DFT results

- K1 Nd1 O8 W2 [No. 12], absolute temperature 600 K: DFT (r2SCAN) 50% thermal conductivity accumulation frequency 49 cm^-1, 90% thermal conductivity accumulation frequency 322 cm^-1
- Li<sub>3</sub>VO<sub>4</sub>·6H<sub>2</sub>O [No. 146], absolute temperature 300 K: DFT (r2SCAN) 50% thermal conductivity accumulation frequency 47 cm^-1, 90% thermal conductivity accumulation frequency 140 cm^-1
- NiSeS [P213], at 300 K: DFT (r2SCAN) 50% thermal conductivity accumulation frequency 73 cm^-1, 90% thermal conductivity accumulation frequency 133 cm^-1
- Cd1 O4 S1 [No. 63], absolute temperature 300 K: DFT (r2SCAN) 50% thermal conductivity accumulation frequency 52 cm^-1, 90% thermal conductivity accumulation frequency 182 cm^-1
- Ni1 O4 S1 [No. 31], absolute temperature 600 K: r²SCAN+U 50% thermal conductivity accumulation frequency 77 cm^-1, 90% thermal conductivity accumulation frequency 175 cm^-1
- Al2 C1 N1 O1 Sc1 [No. 166], absolute temperature 600 K: DFT (r2SCAN) 50% thermal conductivity accumulation frequency 112 cm^-1, 90% thermal conductivity accumulation frequency 359 cm^-1
- Ga1 O12 Ru2 Sr6 [No. 12], absolute temperature 600 K: DFT (r2SCAN) 50% thermal conductivity accumulation frequency 58 cm^-1, 90% thermal conductivity accumulation frequency 224 cm^-1
- As1 Ba4 O1 Sb1 [No. 107], absolute temperature 300 K: r²SCAN+rVV10 50% thermal conductivity accumulation frequency 29 cm^-1, 90% thermal conductivity accumulation frequency 262 cm^-1
- Al1 Cs2 O10 P3 [No. 14], absolute temperature 600 K: DFT (r2SCAN) 50% thermal conductivity accumulation frequency 42 cm^-1, 90% thermal conductivity accumulation frequency 469 cm^-1
- LaPN2 [C2/c], at 300 K: DFT (r2SCAN) 50% thermal conductivity accumulation frequency 55 cm^-1, 90% thermal conductivity accumulation frequency 145 cm^-1
- Fe3 Se4 V1 [No. 81], absolute temperature 300 K: DFT (r2SCAN) 50% thermal conductivity accumulation frequency 35 cm^-1, 90% thermal conductivity accumulation frequency 73 cm^-1
- In1 Na1 O6 Si2 [No. 15], absolute temperature 600 K: DFT (r2SCAN) 50% thermal conductivity accumulation frequency 82 cm^-1, 90% thermal conductivity accumulation frequency 650 cm^-1